Computed values

When V3NiB5 (Cmcm) is calculated with r2SCAN, the ρph(300 K) along the best-conducting direction (r2SCAN) is 18.75 μΩ-cm, the r2SCAN electrical resistivity anisotropy ratio (max/min) is 7.36, the phonon contribution to the resistivity at 77 K (Ziman formula, r2SCAN meta-GGA) is 1.81 μΩ-cm, the phonon-limited TCR at 300 K is 0.472 % per K, the Drude momentum relaxation time at T = 300 K calculated with r²SCAN is 14.9 fs and the r2SCAN plasma frequency is 3.14 eV. When ZrAl2 (Cmmm) is calculated with r2SCAN, the ρph(300 K) along the best-conducting direction (r2SCAN) is 11.92 μΩ-cm.